DFT results

Q: What does r2SCAN+rVV10 give for PbAt2 (P63mc)?
A: The hole effective mass in the ab plane is 0.85 mₑ and the effective hole mass along the crystallographic c axis is 0.49 mₑ.

Q: What does r2SCAN give for KVO2(IO3)2·H2O (P212121)?
A: The hole effective mass along a is 5.6 mₑ, the hole mass along the b-axis is 22 mₑ and the effective hole mass along the crystallographic c axis is 44 mₑ.

Task: estimate the r2SCAN+rVV10 result for BiPbCsCl6 (P312).
Answer: effective hole mass along the crystallographic c axis 8.2 mₑ

Q: What does r2SCAN give for AgNa4F5 (Immm)?
A: The hole mass along the b-axis is 0.76 mₑ and the hole effective mass along a is 7.8 mₑ.

Q: What does r2SCAN+rVV10 give for C14H16B2FeO4 (C2/m)?
A: The hole mass along the b-axis is 49 mₑ.

Task: estimate the r2SCAN+rVV10 result for CdRb2AsH (P21/m).
Answer: hole mass along the b-axis 1.0 mₑ, effective hole mass along the crystallographic c axis 3.7 mₑ and hole effective mass along a* 27 mₑ

Q: What does r2SCAN+rVV10 give for TaRb2CsPo4 (I-42m)?
A: The hole effective mass in the ab plane is 0.86 mₑ and the effective hole mass along the crystallographic c axis is 0.84 mₑ.

Q: What does r2SCAN give for gamma-manganese tetraphosphide?
A: The hole mass along the b-axis is 0.94 mₑ, the m* of holes at 16° from the a-axis is 1.3 mₑ and the hole effective mass at 16° from the normal to the ab plane is 5.0 mₑ.